| Formula | Space group | Case | Theory | Remark | Lowest barrier to long-range interstitial Cu migration with the HSE06 hybrid functional [eV] |
|---|---|---|---|---|---|
| niobium vanadium oxide NbV$_{3}$O$_{8}$ | Cm | - | HSE06 (on a learned potential's structures, which DFT didn't relax again where its forces were small, with any size correction from that potential's own relaxations, and in HSE06's lattice) | here with no correction for the supercell's size | 0.366 |
| MgZn3O4 | P-43m | ion: Cu, by: interstitial, directions: 1 | a search for hops corrected in HSE06 (with a learned potential, which alone relaxed some or all structures) | - | 1.08 |